hexagonal LaRh2Zn3 (#191)
functional: PBEsol+DMFT
largest long-lived d-shell local moment in the paramagnetic state: 0.040 μB
largest instantaneous d-shell magnetic moment: 1.071 μB
quasiparticle mass enhancement 1/Z: 1.054

a-Si40N40O20, W replacing Si
functional: DFT-HSE06
remark: this method missed its lab check in oxides; a learned potential made the glass; often inside a band
1σ site-to-site variation in the vertical trap level above E_V, charge state change +1 to +2: 0.32 eV